Calculated properties

InGaSSe (P3m1, no. 156), 2D sheet, 2 layers
functional: PBE+D3(BJ)
cleavage energy Ecl: 0.31 J/m^2

In₃Ga₃Se₄Te₂ (Cm, no. 8), 2D sheet, 2 layers
functional: PBE+D3(BJ)
cleavage energy Ecl: 0.33 J/m^2

zirconium(IV) telluride (P-3m1, no. 164), 2D sheet, 3 layers
functional: PBE+D3(BJ)
cleavage energy Ecl: 0.60 J/m^2

Hf2TeSe3 (P-3m1), sheet, 1 layer
functional: PBE+D3(BJ)
cleavage energy Ecl: 0.43 J/m^2